| Formula | Theory | Remark | Result |
|---|---|---|---|
| melt-quenched amorphous Si0.88B0.06Ca0.06O0.46N0.97 | r²SCAN+rVV10 | a learned potential made the glass | harmonic lattice specific heat CV at 500 K 0.961 J/g·K; harmonic lattice specific heat CV at 600 K 1.03 J/g·K |
| amorphous Hf69Lu24Zr7 oxide | r²SCAN+rVV10 | a learned potential made the glass | harmonic lattice specific heat CV at 100 K 0.120 J/g·K; harmonic lattice specific heat CV at 150 K 0.175 J/g·K; harmonic lattice specific heat CV at 200 K 0.218 J/g·K; harmonic lattice specific heat CV at 250 K 0.251 J/g·K; harmonic lattice specific heat CV at 300 K 0.274 J/g·K; harmonic lattice specific heat CV at 400 K 0.304 J/g·K |